First-principles data

r²SCAN predicts that Ag₂PtRhBa₈ (space group P2/m) has a Rh-site Vzz of -3.25 ×10²¹ V/m², an electric field gradient asymmetry η at the rhodium nucleus of 0.38, an Ag-site Vzz of 2.74 ×10²¹ V/m² and an electric field gradient asymmetry η at the silver nucleus of 0.59.
r²SCAN predicts that Sc3Ni2Si4 (space group Pnma) has an avg. Bader charge (Sc) of 1.53 e, an avg. Bader charge (Ni) of -0.79 e and an avg. Bader charge (Si) of -0.76 e.
HSE gives Zn₃YCa₂ (space group P4/mmm) a density of states within about 0.2 eV of the Fermi energy of 0.599 states/eV per atom.
r²SCAN gives K₂SiAs₂ (space group Ibam) an E_f of -0.59 eV/atom.